First-principles data

Task: estimate the r2SCAN result for rock-salt TaC.
Answer: colour CIELAB (L*) 82, colour CIELAB (b*) 29 and colour CIELAB (C*) 29

Q: What does HSE06 + SOC give for TaSb2 (C2/m)?
A: The undoped conductivity over relaxation time (best conducting, 300 K) is 29 ×10¹⁸ per Ω m s, the undoped conductivity over relaxation time (best conducting, 600 K) is 33 ×10¹⁸ per Ω m s, the undoped conductivity over relaxation time (best conducting, 900 K) is 38 ×10¹⁸ per Ω m s, the undoped conductivity over relaxation time (second, 300 K) is 25 ×10¹⁸ per Ω m s, the undoped conductivity over relaxation time (second, 600 K) is 30 ×10¹⁸ per Ω m s and the undoped conductivity over relaxation time (second, 900 K) is 36 ×10¹⁸ per Ω m s.

Task: estimate the r2SCAN+U result for Ba2FeSnO6 (Fm-3m).
Answer: electrons per atom (filled shells, Sn 5p) 0.9, band centre from the Fermi level (filled shells, Sn 5p) -4.12 eV, electrons per atom (filled shells, O 2p) 5.2 and band centre from the Fermi level (filled shells, O 2p) -2.03 eV

Q: What does EV93 give for the (11-20) facet of LiRaFeF6 (P312, no. 149) (thickness t = 10.6 Å)?
A: The largest spin moment on one atom is 4.196 μB.

Task: estimate the r2SCAN+rVV10 result for the tetragonal GeO2 (101)/La2Si2O7 (001) interface.
Answer: work of separation 1.74 J/m², shortest distance across 1.83 Å and interface dipole 0.76 eV

Task: estimate the r2SCAN result for YNi3Al9 (R32, no. 155).
Answer: elastic constant (C11) 231 GPa, elastic constant (C12) 65.8 GPa, elastic constant (C13) 47.2 GPa, elastic constant (C33) 241 GPa, elastic constant (C44) 83.5 GPa and elastic constant (C14) 0.3 GPa

Task: estimate the r2SCAN with HSE06 band edges result for a Sr_C center in 4H-SiC (P63mc, no. 186) (Wyckoff position 2a (0, 0, 0.19)) (remark: further charges may be stable).
Answer: emission width at 300 K (hole capture at charge +2) 0.38 eV

Q: What does PET-OMAD-S (machine-learned potential) give for ScPt2Zn (P4/mmm, no. 123) (remark: without LO-TO splitting)?
A: The top optical phonon is 290 cm⁻¹.

Q: What does r2SCAN give for Ca3PdSn5 (P-62m, no. 189)?
A: The states at the Fermi level per eV per atom of its element (Ca 3d) is 0.22, the states at the Fermi level per eV per atom of its element (Pd 4d) is 0.32, the states at the Fermi level per eV per atom of its element (Sn 5s) is 0.096 and the states at the Fermi level per eV per atom of its element (Sn 5p) is 0.33.

Q: What does r2SCAN+rVV10 give for a-Ta–Hf–Al–O (17.3 at.% Ta, 8.5 at.% Hf, 5.7 at.% Al and 68.6 at.% O) (remark: a learned potential made the glass)?
A: The Cahill-Pohl minimum thermal conductivity at 300 K is 0.85 W/(m K), the Cahill-Pohl minimum thermal conductivity at high temperature is 0.93 W/(m K), the longitudinal speed of sound is 4.35 km/s and the transverse speed of sound is 2.41 km/s.

Task: estimate the r2SCAN result for MnNi5 (Cmmm, no. 65).
Answer: shear modulus 100 GPa and Young's modulus 257 GPa

Task: estimate the r2SCAN result for BaRhRuO6 (P312, no. 149).
Answer: rms displacement at 298 K (Ba, c) 0.082 Å, rms displacement at 298 K (Ba, perpendicular to c) 0.109 Å, rms displacement at 298 K (Rh, c) 0.088 Å, rms displacement at 298 K (Rh, perpendicular to c) 0.071 Å, rms displacement at 298 K (Ru, c) 0.090 Å and rms displacement at 298 K (Ru, perpendicular to c) 0.070 Å

Task: estimate the r2SCAN result for Ca4MgAl2Si3O14 (P1, no. 1).
Answer: electron Frohlich coupling 3.01, electron polaron binding 173 meV, electron polaron mass 0.91 m_e, hole Frohlich coupling 13.3 and mean longitudinal polar phonon 55 meV

Q: What does r2SCAN give for ScTe (P63/mmc, no. 194)?
A: The thermal pressure at 300 K (a) is 2.7 MPa/K, the thermal pressure at 300 K (b) is 2.7 MPa/K and the thermal pressure at 300 K (c) is 3.0 MPa/K.

Task: estimate the r2SCAN result for Cs3K2IrO6 (C2/m, no. 12).
Answer: magnetisation 0.10 T and spin polarisation at Fermi level 100 %

Q: What does r2SCAN+rVV10 give for C6H6N4O4 (P-1, no. 2)?
A: The hole mass (at 15° from [1−10]) is 2.9 m_e, the hole mass (at 5° from c) is 5.4 m_e and the hole mass (at 14° from [110]) is 27 m_e.

Task: estimate the r2SCAN result for the (10-10) facet of YNb3S6 (P63/mcm, no. 193) (top layer NbS2, then YNbS2).
Answer: empty surface states below conduction bottom 0.32 eV and tensile surface stress averaged over directions 0.4 N/m

Task: estimate the r2SCAN result for crystalline RuTi on amorphous ZrO2 with 2 O/nm² between them (remark: a learned potential made the glass).
Answer: work function of the parted electrode 4.110 eV and unrelaxed work of separation 4.191 J/m²

Q: What does HSE06 give for Cr2O (Pbcn, no. 60)?
A: The calculated band gap is 0.0 eV.

Q: What does r2SCAN give for InAl2P2Sb (I-4m2) (at 2 GPa)?
A: The lowest optical phonon at the zone centre (negative if imaginary) is 73.57 cm⁻¹, the mean lattice thermal conductivity at 300 K is 31.91 W/(m K), the lattice thermal conductivity across the c axis at 300 K is 36.45 W/(m K) and the mean lattice thermal conductivity at 300 K with a single isotope of each element is 32.31 W/(m K).

Q: What does r2SCAN+U give for the (10-10) facet of Ba3HfTa2Se9 (P63/mmc, no. 194)?
A: The surface ionization energy is 4.6 eV.

Task: estimate the PBEsol result for MoNO5 (C2/c, no. 15) (under 4 GPa pressure).
Answer: density of states within about 0.4 eV of the Fermi level 0.359 states/eV per atom, spin polarisation near the Fermi level 15.80 % and largest spin moment on one atom 0.536 μB

Task: estimate the r2SCAN+U+rVV10 result for TlCoInCl6 (C2, no. 5).
Answer: energy above hull 24 meV/atom, density 3.92 g/cm³ and formation energy with spin-orbit coupling -1.194 eV/atom

Task: estimate the r2SCAN result for Sc3Fe (Immm, no. 71).
Answer: electrons per atom (filled shells, Sc 3d) 1.9, band centre from the Fermi level (filled shells, Sc 3d) -1.26 eV, electrons per atom (filled shells, Fe 3d) 6.9 and band centre from the Fermi level (filled shells, Fe 3d) -1.84 eV